Computed values

compound; symmetry; method; result
Zr6RuInSi; No. 174; r²SCAN+SOC; volume of the conventional unit cell (9 atoms) 187.7 Å³
TiNbO4; No. 65; PET-OMat-S (machine-learned potential); "unit cell volume 138.0 Å³; number of formula units Z 2"
Li4OCl2; No. 139; r²SCAN+D3(BJ)-ATM; unit cell volume (14 atoms) 180.8 Å³
Na2PtCl6; No. 225; DFT-PBEsol; volume of the conventional unit cell (36 atoms) 853.9 Å³
Sc6Se5; C2/m; r²SCAN+rVV10; "cell volume 462.7 Å³; number of formula units Z 2; volume per atom 21.03 Å³"
Rb4Ac3ScS8; No. 166; r²SCAN+rVV10; "volume of the unit cell (hexagonal axes) 1461 Å³; number of formula units Z 3"
NbPd2; No. 71; DFT (r2SCAN); "volume of the conventional unit cell (Z = 2) 93.47 Å³; volume per atom 15.58 Å³"
SrNi2Zn2; No. 70; DFT (r2SCAN); unit cell volume (40 atoms) 721.6 Å³